Simulation summary

(SCl2)(POCl3) in P21/m / r2SCAN+rVV10 / magnetic moment per atom 0.0 μB/atom
CaPt₃P in P4mm / DFT (r2SCAN) / magnetic moment per atom 0.0 μB/atom
NbW₂MoB₄ in Amm2 / DFT (r2SCAN) / magnetic moment per atom 0.0 μB/atom
LuNiSi in Pnma / DFT (r2SCAN) / magnetic moment per atom 0.0 μB/atom
PNS in I212121 / r2SCAN+rVV10 / magnetic moment per atom 0.0 μB/atom
hunchunite (Au₂Pb) / DFT (r2SCAN) / magnetic moment per atom 0.0 μB/atom
Mg2Mn5O12 in P2/m / r2SCAN+U (remark: the magnetic order is undecided) / magnetic moment per atom 0.8 μB/atom
MgSiF6 in Fm-3m / DFT (r2SCAN) / magnetic moment per atom 0.0 μB/atom
Li₂Ba₄Cd₃P₆ in Cmcm / r2SCAN+rVV10 / magnetic moment per atom 0.0 μB/atom
KZnGaCl₄ in Pnma / DFT (r2SCAN) / magnetic moment per atom 0.0 μB/atom
Th₂CTe in R-3m / vdW-DF3-opt2 / magnetic moment per atom 0.0 μB/atom
K₂Cu₃Mn₃O₁₂ in P2 / r2SCAN+U (remark: the magnetic order is undecided) / magnetic moment per atom 0.2 μB/atom
AcTeS in I4/mmm / DFT (r2SCAN) / magnetic moment per atom 0.0 μB/atom
MnFePtNi in Pmmm, biaxial ε_∥ = +0.8%, (010) plane / DFT (PBE) / magnetic moment per atom 1.8 μB/atom
Li₄MoO₅ in Cc / DFT (r2SCAN) / magnetic moment per atom 0.0 μB/atom
NdSc₃(BO₃)₄ in R32 / DFT (PBE) (remark: 4f moments left out) / magnetic moment per atom 0.0 μB/atom